{"formula": "Al₂PAs", "sg": "Pmn2₁", "xc": "GFN1-xTB (tight binding)", "volume of the unit cell (8 atoms) [Å³]": 171.6, "volume per atom [Å³]": 21.45}
{"formula": "YPdGa6", "sg": "P4/mmm", "xc": "r2SCAN", "unit cell volume (Z = 1) [Å³]": 146.3, "volume per atom [Å³]": 18.29}
{"formula": "Zr₂SbAs", "sg": "R3m", "xc": "r2SCAN", "unit cell volume (hexagonal axes) [Å³]": 268.8, "number of atoms in the cell": 12, "volume per atom [Å³]": 22.40}
{"formula": "SiC₇", "sg": "P-43m", "xc": "PBEsol", "unit cell volume (8 atoms) [Å³]": 54.51, "volume per atom [Å³]": 6.814}
{"formula": "NdCd₃", "sg": "Fm-3m", "xc": "r2SCAN", "remark": "not the ground state", "unit cell volume (Z = 4) [Å³]": 390.7}
{"formula": "Cd2InAlS4", "sg": "I-42m", "xc": "HSE06", "unit cell volume [Å³]": 404.3, "number of atoms in the cell": 16}
{"formula": "Mg₂Na₃SbS₆", "sg": "C2/m", "xc": "r2SCAN+rVV10", "unit-cell volume [Å³]": 475.4, "number of formula units Z": 2}
{"formula": "ZnLaSbO", "sg": "P4/nmm", "xc": "r2SCAN", "volume of the conventional unit cell [Å³]": 171.6, "number of formula units Z": 2, "volume per atom [Å³]": 21.45}
{"formula": "ZnYLi₄P₃", "sg": "R3m", "xc": "r2SCAN+rVV10", "conventional cell volume (hexagonal axes) [Å³]": 429.6, "number of atoms in the cell": 27}
{"formula": "GaAgZnCa", "sg": "F-43m", "xc": "MS2", "volume of the conventional unit cell (16 atoms) [Å³]": 304.7, "volume per atom [Å³]": 19.05}
{"formula": "KGaSi", "sg": "P-6m2", "xc": "PET-MAD-S 1.6 (machine-learned potential)", "unit cell volume [Å³]": 79.62, "number of atoms in the cell": 3, "volume per atom [Å³]": 26.54}
{"formula": "CsCl-type CuY", "xc": "r2SCAN", "cell volume (Z = 1) [Å³]": 41.55, "volume per atom [Å³]": 20.78}